Computed values

formula & space group & functional & result \\
\hline
Mg$_3$Te$_2$I$_2$ & P$\bar{3}$m1, #164 & r2SCAN meta-GGA & unit cell volume (Z = 1) 214.5 Å³ \\
Na2MgGeO4 & C2221 & r2SCAN meta-GGA & volume of the conventional unit cell (32 atoms) 434.9 Å³ \\